DFT results

With r²SCAN with HSE06 band edges, we obtain for C on the N site in Ga$_{7}$BN$_{8}$ [Cm, No. 8] (site multiplicity 4, Wyckoff letter b, coordinates 0.08, 0.28, 0.53) a zero phonon line (electron capture at charge 0) of 2.20 eV, a relaxation energy (electron capture at charge 0) of 0.55 eV, a mean phonon energy (electron capture at charge 0) of 69 meV, a lower bound on the Huang Rhys factor (electron capture at charge 0) of 8.0, a classical barrier to nonradiative capture (electron capture at charge 0) of 1.22 eV and an emission peak if radiative (electron capture at charge 0) of 1.64 eV.

With r²SCAN+rVV10, we obtain for ZrB$_{2}$(10-11) (P6/mmm) on top of CoGa(110) (Pm-3m) a work of separation of 3.42 J/m², a shortest distance across of 2.10 Å and a contact potential of -0.81 eV.

Calculations on F on the O site in barium digermanate (BaGe$_{2}$O$_{5}$) [Cmce, No. 64] (8e (0.25, 0.25, 0.25)) with HSE06 yield a transition level above valence band (+1/0) of 3.88 eV and a transition level below conduction band (+1/0) of 0.02 eV.

With HSE06, we obtain for VHg$_{2}$ [I4/mmm, No. 139] (remark: doubtful: the cell isn't fully relaxed) a density of states within about 0.4 eV of the Fermi level of 0.391 states/eV per atom and a largest spin moment on one atom of 2.871 μB.

With HSEsol, we obtain for HgBeS$_{2}$ [I-42d, No. 122] an energy of formation of -0.72 eV/atom.

Calculations on Pm-3m LuPd(110) on P213 RuSi(110) with r²SCAN+rVV10 with HSE06 band edges (remark: this method failed a lab check: a barrier's change between two metals on one substrate) yield an electron barrier of 0.453 eV and a hole barrier of 0.243 eV.

Calculations on MgAs4 [P41212] (at 600 K) with r2SCAN yield a median free path (heat carriers) of 20 nm, a median speed (heat carriers) of 2.1 km/s and a median lifetime (heat carriers) of 9.4 ps.

With r2SCAN, we obtain for Pd3Au3Zn2Al4 [P-3m1] an energy of formation of -0.55 eV/atom.

With HISS, we obtain for a (100) film of YNi2Zn4 (about 10 Å thick (on the ordered crystal's own axes), with Hg for the outermost Zn) (remark: doubtful) a density of states within about 0.2 eV of the Fermi level of 0.408 states/eV per atom.

Calculations on Ta$_{2}$FeSi$_{2}$ [P4/mbm, No. 127] with r2SCAN yield a volume of 14.1 Å³/atom.

With r2SCAN, we obtain for La$_{3}$Mn$_{2}$Ge$_{7}$ [Cmmm, No. 65] an electrons per atom (filled shells, Ge 4s) of 1.5, a band centre from the Fermi level (filled shells, Ge 4s) of -8.44 eV, an electrons per atom (filled shells, Ge 4p) of 2.7 and a band centre from the Fermi level (filled shells, Ge 4p) of -2.76 eV.

Calculations on La$_{2}$Ag$_{3}$ZnGa$_{4}$ [P-4m2, No. 115] with r2SCAN yield an elastic constant (C11) of 135 GPa, an elastic constant (C12) of 37.7 GPa, an elastic constant (C13) of 70.1 GPa, an elastic constant (C33) of 111 GPa, an elastic constant (C44) of 41.1 GPa and an elastic constant (C66) of 27.9 GPa.